CaBa<sub>2</sub>B<sub>2</sub>Te<sub>2</sub>Se<sub>4</sub> in P-1 | PBEsol | average volume per atom 28.6 Å³/atom